Calculations on monoclinic C3 Ca7 F8 N6 in P2₁/m with r²SCANh yield a calculated least direct gap of 5.45 eV, a density of 2.74 g/cm³ and an energy above competing phases of 16 meV/atom.